Calculated properties

Task: estimate the r²SCAN result for Sc6WTe2 (No. 189).
Answer: E_above_hull 30 meV/atom, energy of cohesion 4.67 eV atom⁻¹, electronic density of states at the Fermi level N(EF) 0.83 per eV per atom, unrenormalised electronic heat capacity coefficient 17.64 mJ/(mol K²), calculated density 5.70 g/cm^3 and formation energy per atom including spin-orbit coupling -0.581 eV atom⁻¹

Task: estimate the r²SCAN result for SrMgCu2Zn2 (No. 164).
Answer: E_above_hull 18 meV/atom, energy of cohesion 2.55 eV atom⁻¹, electronic density of states at the Fermi level N(EF) 0.41 per eV per atom, unrenormalised electronic heat capacity coefficient 5.82 mJ/(mol K²) and calculated density 5.29 g/cm^3

Q: What does r²SCAN give for La2Cu3GaAl4 (P-4m2)?
A: The E_above_hull is 45 meV/atom, the energy of cohesion is 4.16 eV atom⁻¹, the electronic density of states at the Fermi level N(EF) is 0.42 per eV per atom, the unrenormalised electronic heat capacity coefficient is 9.8 mJ/(mol K²) and the calculated density is 5.64 g/cm^3.

Task: estimate the r2SCAN, quasi-harmonic to first order, at constant pressure, with the electrons' part, if any result for CaB2C14 (Cmm2).
Answer: CP (r²SCAN, T = 300 K) 167 J/(mol K)

Task: estimate the r2SCAN+rVV10 result for HfVSe4 (P2/m).
Answer: E_above_hull 62 meV/atom, energy of cohesion 4.88 eV atom⁻¹, electronic density of states at the Fermi level N(EF) 0.24 per eV per atom, unrenormalised electronic heat capacity coefficient 3.48 mJ/(mol K²), calculated density 6.41 g/cm^3 and formation energy per atom including spin-orbit coupling -1.143 eV atom⁻¹

Task: estimate the PBEsol+DMFT result for Mo5S2Se4Te4 (No. 156).
Answer: Sommerfeld coefficient γ 12.29 mJ/(mol K²)

Task: estimate the r2SCAN+U result for MnTi2F9 (No. 12).
Answer: E_above_hull 30 meV/atom, electronic density of states at the Fermi level N(EF) 0.16 per eV per atom, unrenormalised electronic heat capacity coefficient 4.4 mJ/(mol K²) and calculated density 2.87 g/cm^3

Q: What does PBEsol+DMFT give for Ru3Co2Ni (No. 156)?
A: The Sommerfeld coefficient γ is 57.816 mJ/(mol K²).

Task: estimate the r²SCAN result for Sc3PS2 (Immm).
Answer: E_above_hull 0.0 meV/atom, energy of cohesion 5.59 eV atom⁻¹, electronic density of states at the Fermi level N(EF) 0.42 per eV per atom, unrenormalised electronic heat capacity coefficient 5.94 mJ/(mol K²) and calculated density 3.52 g/cm^3

Task: estimate the r²SCAN result for Sc2Ir3ZnSi4 (P-4m2).
Answer: E_above_hull 88 meV/atom, energy of cohesion 5.80 eV atom⁻¹, electronic density of states at the Fermi level N(EF) 0.50 per eV per atom, unrenormalised electronic heat capacity coefficient 11.8 mJ/(mol K²), calculated density 8.87 g/cm^3 and formation energy per atom including spin-orbit coupling -0.840 eV atom⁻¹

Task: estimate the r²SCAN result for Gd3NbO7 (No. 2).
Answer: S_vib(50 K) 21 J/(mol K), S_vib(100 K) 69 J/(mol K), S_vib(200 K) 167 J/(mol K), S_vib(298 K) 248 J/(mol K), S_vib(600 K) 417 J/(mol K) and S_vib(1000 K) 552 J/(mol K)

Task: estimate the r2SCAN+rVV10, quasi-harmonic to first order, at constant pressure, with the electrons' part, if any result for Al3Si (No. 221).
Answer: CP (r²SCAN, T = 300 K) 96.8 J/(mol K)

Task: estimate the r2SCAN+U result for Ca3Cu2V3O12 (No. 142).
Answer: E_above_hull 16 meV/atom, electronic density of states at the Fermi level N(EF) 0.23 per eV per atom, unrenormalised electronic heat capacity coefficient 10.6 mJ/(mol K²) and calculated density 4.10 g/cm^3

Task: estimate the r2SCAN+rVV10 result for melt-quenched amorphous Si29Se71 (remark: a learned potential made the glass).
Answer: vibrational contribution to the entropy at room temperature 4.29 k_B per atom and vibrational zero-point energy 38.1 meV/atom

Q: What does r²SCAN give for Y4Rh12Si (No. 229)?
A: The E_above_hull is 34 meV/atom, the energy of cohesion is 5.75 eV atom⁻¹, the electronic density of states at the Fermi level N(EF) is 1.00 per eV per atom, the unrenormalised electronic heat capacity coefficient is 40.3 mJ/(mol K²) and the calculated density is 9.73 g/cm^3.

Task: estimate the r²SCAN result for Pd6HfSn (Fm-3m).
Answer: orientation-averaged linear thermal expansion coefficient αL(300 K) 11.60 ppm/°C, mode-averaged Grüneisen parameter at room temperature 2.541, isobaric heat capacity Cp at room temperature 198.48 J/(mol K) and S_298.15 304.32 J/(mol K)

Task: estimate the r2SCAN, harmonic, at constant volume result for lithium cyanide (LiCN) (No. 62).
Answer: harmonic heat capacity at 298 K by r2SCAN 57.0 J/(mol K)

Q: What does PBEsol, harmonic, at constant volume give for Pt3AuB (P-62m) (element: Pt)?
A: The harmonic lattice specific heat at 298 K computed with the PBEsol functional is 113.0 J/(mol K).

Task: estimate the r²SCAN result for Pd3ZnB (No. 65).
Answer: E_above_hull 63 meV/atom, energy of cohesion 4.33 eV atom⁻¹, electronic density of states at the Fermi level N(EF) 0.29 per eV per atom, unrenormalised electronic heat capacity coefficient 3.45 mJ/(mol K²) and calculated density 9.61 g/cm^3

Q: What does PBEsol+DMFT give for Ni2AgSi (110) (No. 123) (3.9 Å film)?
A: The Sommerfeld coefficient γ is 6.512 mJ/(mol K²).

Q: What does r2SCAN+U give for AlVMoO6 (No. 102)?
A: The S_vib(50 K) is 4.5 J/(mol K), the S_vib(100 K) is 23.4 J/(mol K), the S_vib(200 K) is 79.2 J/(mol K), the S_vib(298 K) is 135.0 J/(mol K), the S_vib(600 K) is 264.6 J/(mol K) and the S_vib(1000 K) is 372.6 J/(mol K).

Task: estimate the r²SCAN result for Hf2BiP (No. 194).
Answer: E_above_hull 0.0 meV/atom, energy of cohesion 5.51 eV atom⁻¹, electronic density of states at the Fermi level N(EF) 0.23 per eV per atom, unrenormalised electronic heat capacity coefficient 2.20 mJ/(mol K²), calculated density 11.66 g/cm^3 and formation energy per atom including spin-orbit coupling -0.907 eV atom⁻¹

Task: estimate the r²SCAN result for Sc8PTe3S3 (No. 166).
Answer: E_above_hull 76 meV/atom, energy of cohesion 4.99 eV atom⁻¹, electronic density of states at the Fermi level N(EF) 0.37 per eV per atom, unrenormalised electronic heat capacity coefficient 13.2 mJ/(mol K²), calculated density 4.36 g/cm^3 and formation energy per atom including spin-orbit coupling -1.572 eV atom⁻¹

Q: What does r²SCAN give for La2Ag2Ga (No. 12)?
A: The E_above_hull is 64 meV/atom, the energy of cohesion is 3.68 eV atom⁻¹, the electronic density of states at the Fermi level N(EF) is 0.87 per eV per atom, the unrenormalised electronic heat capacity coefficient is 10.25 mJ/(mol K²) and the calculated density is 7.18 g/cm^3.

Task: estimate the r²SCAN result for CaYMg14 (No. 123).
Answer: E_above_hull 27 meV/atom, energy of cohesion 1.91 eV atom⁻¹, electronic density of states at the Fermi level N(EF) 0.37 per eV per atom, unrenormalised electronic heat capacity coefficient 13.9 mJ/(mol K²) and calculated density 2.02 g/cm^3

Q: What does r²SCAN give for La2Ru (No. 62)?
A: The E_above_hull is 37 meV/atom, the energy of cohesion is 5.00 eV atom⁻¹, the electronic density of states at the Fermi level N(EF) is 0.44 per eV per atom, the unrenormalised electronic heat capacity coefficient is 3.09 mJ/(mol K²) and the calculated density is 6.55 g/cm^3.

Q: What does r²SCAN give for Ca2YAg2Al7 (No. 166)?
A: The E_above_hull is 38 meV/atom, the energy of cohesion is 3.63 eV atom⁻¹, the electronic density of states at the Fermi level N(EF) is 0.36 per eV per atom, the unrenormalised electronic heat capacity coefficient is 10.2 mJ/(mol K²) and the calculated density is 4.00 g/cm^3.

Q: What does r²SCAN give for Mo2Al (No. 164)?
A: The E_above_hull is 91 meV/atom, the energy of cohesion is 5.14 eV atom⁻¹, the electronic density of states at the Fermi level N(EF) is 0.47 per eV per atom, the unrenormalised electronic heat capacity coefficient is 3.30 mJ/(mol K²) and the calculated density is 7.91 g/cm^3.

Q: What does r²SCAN give for ZrCr2 (No. 63)?
A: The E_above_hull is 135 meV/atom, the energy of cohesion is 4.09 eV atom⁻¹, the electronic density of states at the Fermi level N(EF) is 0.72 per eV per atom, the unrenormalised electronic heat capacity coefficient is 5.10 mJ/(mol K²) and the calculated density is 6.50 g/cm^3.
Experimentally, ZrCr2 (phase not stated) has a density of 6.8 g/cm³.

Task: estimate the PBEsol+DMFT result for PdHgS2 (No. 156).
Answer: Sommerfeld coefficient γ 3.592 mJ/(mol K²)

Q: What does r²SCAN give for Na2ScPaSe4 (No. 10)?
A: The E_above_hull is 31 meV/atom, the energy of cohesion is 4.50 eV atom⁻¹, the electronic density of states at the Fermi level N(EF) is 0.37 per eV per atom, the unrenormalised electronic heat capacity coefficient is 6.88 mJ/(mol K²), the calculated density is 5.38 g/cm^3 and the formation energy per atom including spin-orbit coupling is -1.662 eV atom⁻¹.

Q: What does r2SCAN+rVV10 give for melt-quenched amorphous B75H25 (mass density 1.286 g cm⁻³) (remark: a learned potential made the glass)?
A: The vibrational contribution to the entropy at room temperature is 0.837 k_B per atom and the vibrational zero-point energy is 154 meV/atom.